According to r2SCAN meta-GGA, rhombohedral CaCu2Al in R-3m, rhombohedral has a (ρλ)_ab of 8.329 10⁻¹⁶ Ω m² and a ρ0 × λ (∥ c) of 26.14 10⁻¹⁶ Ω m².
At the BLYP level, tetragonal Ta2Ru in I4/mmm, tetragonal shows a (ρλ)_ab of 7.326 10⁻¹⁶ Ω m² and a ρ0 × λ (∥ c) of 11.63 10⁻¹⁶ Ω m².
According to r2SCAN meta-GGA, tetragonal Ti2ZnSn in P4/mmm, tetragonal has a (ρλ)_ab of 10.06 10⁻¹⁶ Ω m² and a ρ0 × λ (∥ c) of 18.52 10⁻¹⁶ Ω m².
According to r2SCAN meta-GGA, TaNbWRu in P4mm has a (ρλ)_ab of 16.55 10⁻¹⁶ Ω m² and a ρ0 × λ (∥ c) of 18.56 10⁻¹⁶ Ω m².
According to DFT (PBEsol), rhombohedral CuVN2 in R-3m, rhombohedral has a (ρλ)_ab of 20.72 10⁻¹⁶ Ω m² and a ρ0 × λ (∥ c) of 16.09 10⁻¹⁶ Ω m².
At the r²SCAN+D3(BJ)-ATM level, hexagonal BaCdCu in P-6m2, hexagonal shows a (ρλ)_ab of 13.67 10⁻¹⁶ Ω m² and a ρ0 × λ (∥ c) of 18.25 10⁻¹⁶ Ω m².
According to DFT (PBEsol), SrLuPt2Ga2 in P-3m1 has a (ρλ)_ab of 10.26 10⁻¹⁶ Ω m², a ρ0 × λ (∥ c) of 29.02 10⁻¹⁶ Ω m², a Poisson's ratio (Voigt–Reuss–Hill average) of 0.334, a longitudinal acoustic velocity (polycrystalline average) of 3.466 km s⁻¹, an aggregate shear-wave velocity VS of 1.731 km s⁻¹ and an elastic Debye temperature θD of 209.9 K.
At the DFT (PBEsol) level, rhombohedral La3C in R-3m, rhombohedral (using the Y3C cell parameters) shows a (ρλ)_ab of 12.50 10⁻¹⁶ Ω m² and a ρ0 × λ (∥ c) of 11.14 10⁻¹⁶ Ω m².